Computed values

Crystal  Symmetry  Functional  Bulk elastic modulus [GPa]
Al₈Mn₄Lu  I4/mmm, no. 139  r2SCAN meta-GGA  98